## AlB2-type manganese diboride
r²SCAN+SOC results
remark: not the ground state
net magnetization: 0.96 μB/atom
experimental value: saturation moment per atom 0.0633 μB (AlB2 type)

## C10H12ClNO (space group P-1)
r²SCAN+rVV10 results
E_form: -0.20 eV atom⁻¹